Computed values

Task: estimate the r2SCAN+U+rVV10 result for RbTlWBr6 [P-31c].
Answer: net magnetization 0.22 μB per atom

Q: What does r²SCAN give for ZrCu2Ag [Fm-3m]?
A: The incompressibility is 137 GPa.

Q: What does r2SCAN+U give for Li2CrVO4 [C2/m]?
A: The conduction-band density-of-states effective mass is 2.3 m_0, the conduction band effective density of states N_c at room temperature is 8.7e+19 cm^-3, the energy offset of the next same-spin conduction band is 1.55 eV, the energy separation to the opposite-spin conduction band minimum is 0.94 eV, the hole mass is 3.4 m_0 and the effective hole mass for density of states calculations is 6.6 m_0.

Task: estimate the GGA-PBEsol result for Fe2P-type Pt2Ge.
Answer: V/N 15.2 A^3/atom